Crystal; Space group; Method; Remark; BaSnO3–BaZrO3 mixing energy (Pm-3m endmembers as reference) [meV atom⁻¹]
Ba2ZrSnO6; Fm-3m; vdW-DF3-opt1; doubtful: the cell and its end members may not have kept one structure; -29.41